Computed values

When LaS (P63/mmc) is calculated with DFT (LDA), the unit cell volume is 98.57 Å³, the number of atoms in the cell is 4 and the volume per atom is 24.64 Å³.